DFT (r2SCAN) predicts that Sc2WO6 in P42/mnm has a calculated least direct gap with spin-orbit coupling of 2.81 eV.
DFT (r2SCAN) predicts that Y$_{2}$HfTaN$_{4}$ in P2/m, #10 has a states at the Fermi level per eV per atom of its element (Y 4d) of 0.28, a states at the Fermi level per eV per atom of its element (Hf 5d) of 0.38, a states at the Fermi level per eV per atom of its element (Ta 5d) of 0.80 and a states at the Fermi level per eV per atom of its element (N 2p) of 0.093.